Crystal, Symmetry, Method, Result
tetragonal Rh₃P₂, P-4m2, r²SCAN, unit cell volume 69.42 Å³; number of atoms in the cell 5
rhombohedral Na₃CO₃F, R-3c, r²SCAN, volume of the conventional unit cell (hexagonal axes) 536.6 Å³; number of atoms in the cell 48
tetragonal SnPbO₂, P4mm, r2SCAN+rVV10, unit cell volume 73.28 Å³; number of formula units Z 1; volume per atom 18.32 Å³
tetragonal Ag₂Sc, I4/mmm, GGA-PBE, cell volume (6 atoms) 114.1 Å³
rhombohedral AlTlPAs, R3m, LDA, "volume of the conventional unit cell (hexagonal axes, Z = 3) 292.3 Å³"
trigonal CdSrBaAs₂, P3m1, PET-MAD-S 1.6 (machine-learned potential), volume of the unit cell (Z = 1) 153.2 Å³
triclinic BiIr₅, P-1, r²SCAN, volume of the conventional unit cell 1315 Å³; number of atoms in the cell 72
rhombohedral In₇As₂Sb₅, R3m, PET-MAD-S 1.6 (machine-learned potential), "volume of the conventional unit cell (hexagonal axes, 42 atoms) 1387 Å³"
triclinic Sn₂Mg₂PAs₃, P1, GGA-PBEsol, volume of the unit cell 214.7 Å³; number of formula units Z 1
Mg7Se2Te5, R3m, PET-OMat-S (machine-learned potential), "unit cell volume (hexagonal axes, 42 atoms) 1355 Å³; volume per atom 32.27 Å³"
scheelite-type calcium molybdate, I4₁/a, PBE+U, cell volume (24 atoms) 323.3 Å³
orthorhombic PdPtRuV, Pmmm, GGA-PBEsol, volume of the conventional unit cell (Z = 1) 55.23 Å³; volume per atom 13.81 Å³